Calculated properties

Formula & Space group & lab value & Theory & Remark & TO phonon at Γ [cm⁻¹] \\
\hline
inverse spinel NiFe$_2$O$_4$ & No. 74 & - & PBE0 & the highest polar mode's & 691 \\
2H-WSe$_2$ & No. 194 & - & PBE+U & the highest polar mode's & 299 \\
rock-salt NaF & Fm-3m & zone-centre TO phonon 239 cm⁻¹ (rock-salt, neutron scattering) & optB86b-vdW & - & 248 \\